DFT results

| crystal | symmetry | method | ZT_max (p-type, T = 300 K, calculated κph) |
|---|---|---|---|
| AgCuCdSiS4 | I-4 | derived from AMSET without the carriers' screening of phonons (r²SCAN's bands fitted to HSE06's, with spin-orbit coupling), and from the phonons' Boltzmann equation (r²SCAN) | 0.151 |